Sr4Ta2O9 [P63/m] / r2SCAN / ΔE_hull 7 meV/atom / cohesive energy (E_coh) 6.51 eV per atom / crystallographic density D_x 6.04 g/cm3 / ΔH_f (incl. SOC) -3.267 eV per atom
copper gold antimonide Cu6Au5Sb [Immm] / r2SCAN / interband imaginary permittivity ε″ at 3 eV 8.5 / interband imaginary permittivity ε″ at 5 eV 5.5
LaPt2B2C [I4/mmm] / the Boltzmann equation for a metal (r2SCAN, scaled by Ziman's formula, with PBEsol's spin-orbit correction) / phonon-limited resistivity at 77 K from the Ziman formula (r2SCAN, including any spin-orbit correction) 4.70 μΩ cm
barium rhenium oxide Ba4Re6O19 [I23] / r2SCAN / net magnetic moment μ 0.00 μ_B/atom